First-principles data

Task: estimate the HSE06 result for CoRhPd [Cmcm, orthorhombic].
Answer: computed bandgap 0.00 eV

Task: estimate the Boltzmann equation in r²SCAN result for post-titanite CaGe2O5.
Answer: proportion of κ_L due to wave-like phonon tunnelling at 300 K (Boltzmann equation, r2SCAN) 5.78 %, κ_ph anisotropy ratio (max/min, 300 K, r2SCAN-BTE) 1.55, lattice thermal conductivity along the least conductive direction at 300 K (r2SCAN) 7.70 W/(m·K), r2SCAN BTE mode-averaged phonon linewidth normalized by frequency at 300 K 1.25 % and isotropic average of the lattice thermal conductivity tensor at 300 K (Boltzmann transport, r2SCAN meta-GGA) 10.42 W/(m·K)